tetragonal Cu6TaO8 (copper tantalum oxide) (No. 97) was studied in r²SCAN, where its volume of the unit cell (Z = 2) equals 381.0 Å³.